Computed values

- Ba-Ca-Sn compound BaCaSn (Pnma), (001)-oriented surface, Ba-terminated, with Sn beneath: r2SCAN mean of the two principal surface stresses (tension positive) 0.3 N/m
- lithium hexahydroxostannate (P2₁/c), (001)-oriented surface, H-terminated, with O beneath: r2SCAN mean of the two principal surface stresses (tension positive) 0.2 N/m
- Ce5AgSn3 (P63/mcm), (0001) surface, ending in half a plane of Ce2Ag over Ce3Sn3: r2SCAN mean of the two principal surface stresses (tension positive) 0.5 N/m
- silver hafnium telluride (Ag₂HfTe₃) (C2/m), (201̄)-oriented surface, Te-terminated, with Te and HfTe beneath: r²SCAN+rVV10 mean of the two principal surface stresses (tension positive) 0.6 N/m
- LaNi4Si (Cmmm), (010) surface, ending in half a plane of LaSi over Ni: r2SCAN mean of the two principal surface stresses (tension positive) 2.1 N/m
- Ho-Cu-Cd compound HoCu₄Cd (F4̄3m), (100)-oriented surface, terminated by a half layer of Ho, with 2 Cu beneath: r2SCAN mean of the two principal surface stresses (tension positive) 1.1 N/m
- Ca4RhAg (C2/c), (010) surface, ending in 2 Ca over Ag: r2SCAN mean of the two principal surface stresses (tension positive) -0.2 N/m
- In6Se7 (P21/m), (10-1) surface, ending in Se over Se and In: r²SCAN+rVV10 mean of the two principal surface stresses (tension positive) 0.0 N/m
- silver platinum fluoride (Ag₆PtF₁₂) (R3̄), (101̄1)-oriented surface, F-terminated, with AgF beneath: r2SCAN mean of the two principal surface stresses (tension positive) -0.1 N/m
- ordered MgSe₀.₇₅S₀.₂₅ (Pmn2₁), (110)-oriented surface, MgSe-terminated, with MgSe and MgSe beneath: r²SCAN+rVV10 mean of the two principal surface stresses (tension positive) 0.2 N/m
- Cr2GeC MAX phase (P63/mmc), (10-10) surface, ending in Ge (out of Cr2Ge) over 2 Cr (out of Cr2Ge) and 2 C: r2SCAN mean of the two principal surface stresses (tension positive) 2.2 N/m
- B2 OsAl, (110)-oriented surface, OsAl-terminated, with OsAl beneath: r2SCAN mean of the two principal surface stresses (tension positive) 4.1 N/m